Computed values

Within r2SCAN+U, triclinic Sr₁₀CoFe₄Mo₅O₃₀ (P1) is found to have an E_hull of 11 meV per atom and a mass density of 5.64 g/cm^3.